| Formula | Symmetry | Functional | Energy above the convex hull [meV per atom] | Energy of cohesion [eV per atom] | Crystallographic density D_x [g/cm³] |
|---|---|---|---|---|---|
| orthorhombic Rb3Cu2Cl7 | Ccce | r²SCAN+rVV10 | 0.0 | 3.26 | 3.39 |